Computed values

alpha-GaPO₄ | PBE+D4 | conventional cell volume 227.1 Å³ | number of atoms in the cell 18
K₂TaVN₄ (Pbca) | r²SCAN | unit cell volume (Z = 8) 1086 Å³
Mg12Zn11SiSe24 (Pm) | HSEsol | volume of the conventional unit cell 1164 Å³ | number of atoms in the cell 48 | volume per atom 24.25 Å³
ZnAlAsSe (Pmm2) | r²SCAN+rVV10 | unit cell volume 90.40 Å³ | number of atoms in the cell 4
CaOCl (C2/m) | r²SCAN+D3(BJ) | conventional cell volume (12 atoms) 231.1 Å³
Ca₂CdP₂ (Cmc2₁) | r²SCAN+rVV10 | unit-cell volume 468.4 Å³ | number of atoms in the cell 20
Co₆GaGe (P4/mmm) | r²SCAN | conventional cell volume (Z = 1) 90.72 Å³ | volume per atom 11.34 Å³
ThPtBi (F4̄3m) | GGA-PBE | cell volume V 334.7 Å³ | number of formula units Z 4 | volume per atom 27.89 Å³
MoVS4 (Pmmn) | PBE+D3(BJ) | cell volume (12 atoms) 200.8 Å³ | volume per atom 16.74 Å³
Zr₃GeP (Cmcm) | HSE | cell volume (20 atoms) 397.0 Å³ | volume per atom 19.85 Å³
In₄Al₂As₃Bi₃ (P3m1) | r²SCAN | volume of the unit cell 374.1 Å³ | number of atoms in the cell 12 | volume per atom 31.17 Å³
Ba₂Ru₂AsP (Imma) | HISS | volume of the conventional unit cell 671.0 Å³ | number of atoms in the cell 24
TiNi₄H (P4/mmm) | r²SCAN | conventional cell volume (24 atoms) 232.3 Å³
Ga4BiAs2Sb (Pmm2) | vdW-DF | unit cell volume 238.3 Å³ | number of formula units Z 1
PdAl (R3̄m) | EAM (force field) | volume of the unit cell (hexagonal axes, Z = 3) 96.52 Å³
Ca₂HfTiSb₄ (P2/m) | GGA-PBEsol | cell volume 208.9 Å³ | number of formula units Z 1 | volume per atom 26.11 Å³
BiMg₃O₅ (Pnnm) | r²SCAN+rVV10 | volume of the unit cell (Z = 8) 836.6 Å³ | volume per atom 11.62 Å³
MgCu₂S₂Se (P3m1) | PET-OMAD-S (machine-learned potential) | unit cell volume 116.3 Å³ | number of formula units Z 1
TlNiAlF₆ (P312) | GGA-PBEsol | unit cell volume (9 atoms) 137.3 Å³
ErTmAu₂ (Fm3̄m) | GGA-PBE | volume of the conventional unit cell 361.0 Å³ | number of atoms in the cell 16
AlBP₂ (R3m) | GGA-PBEsol | conventional cell volume (hexagonal axes) 189.7 Å³ | number of formula units Z 3
MnCoNi₄ (Pmmm) | GGA-PBEsol | cell volume V 63.03 Å³ | number of formula units Z 1 | volume per atom 10.50 Å³
BaYPdNiO₅ (P4mm) | r²SCAN-L | unit cell volume 116.8 Å³ | number of atoms in the cell 9
Mn16O31Cl (Fmm2) | r²SCAN+U | unit cell volume (Z = 4) 1834 Å³ | volume per atom 9.550 Å³